DFT results

compound  space group  method  volume of the conventional unit cell (28 atoms) [Å³]  volume per atom [Å³]
Nd3Rh3Si  Cmcm  DFT-r2SCAN  604.2  21.58